DFT results

According to r2SCAN, DyNiC2 (No. 38) has a unit cell volume of 96.16 Å³, a number of atoms in the cell of 8 and a volume per atom of 12.02 Å³.

At the r2SCAN+D3 level, beta-pyrochlore KOs2O6 shows a unit cell volume (72 atoms) of 1020 Å³.